Computed values

## monoclinic Y2Ga7 (C2/m, No. 12), (11-2) face
DFT (r2SCAN) results
surface energy: 0.77 J/m2